Mg5Rh3 in Cmmm by r2SCAN meta-GGA => absorption cross section per unit volume of a small sphere in water from 400 to 700 nm 24 μm²/μm³, absorption cross section per unit volume of a small sphere in water from 700 to 1350 nm 4.8 μm²/μm³
BaSr4Pd in C2/m by r2SCAN meta-GGA => site-resolved magnetic moment (Ba) 0.04 μ_B
Ni2Au8Zn in C2/m by r2SCAN meta-GGA => average Bader charge of Ni 0.37 e, average Bader charge of Au -0.18 e, average Bader charge of Zn 0.73 e
SrPd2Au10 in Fmmm by r2SCAN meta-GGA => unscreened Drude plasma energy 4.87 eV, minimum Drude plasma frequency over polarization directions 4.17 eV, −ε1/ε2 at 633 nm 0.44, solar absorptivity of the opaque material 36 %, visible light transmittance of a 10 nm film 32 %, hyperbolic bandwidth 0.00 eV
TaWGeSi3 in P4mm, biaxially strained by +0.8% in the (100) plane by r2SCAN meta-GGA => calculated bandgap 0.00 eV
K2GeSeS2 in P-1 by r2SCAN+rVV10 => electric field gradient Vzz at Ge -8.33 ×10²¹ V/m², asymmetry parameter η of the Ge EFG tensor 0.85, magnitude of e²qQ/h at the Ge site 39.5 MHz, highest pure quadrupole resonance frequency of germanium 6.18 MHz, electric field gradient Vzz at Se 39.3 ×10²¹ V/m², asymmetry parameter η of the Se EFG tensor 0.12
Tl3OAt in P63/mmc, neutral H interstitial, vs. pure elements, 30 atoms/cell by HSE06 hybrid DFT (remark: doubtful: it includes the strain energy of another functional's geometry) => E_form 2.14 eV
CsBi(SO4)2 in R-3 by r2SCAN meta-GGA => electric field gradient Vzz at Cs 6.25 ×10²¹ V/m², asymmetry parameter η of the Cs EFG tensor 0.00, magnitude of e²qQ/h at the Cs site 0.518 MHz, highest pure quadrupole resonance frequency of cesium 0.111 MHz, electric field gradient Vzz at Bi -1.88 ×10²¹ V/m², asymmetry parameter η of the Bi EFG tensor 0.00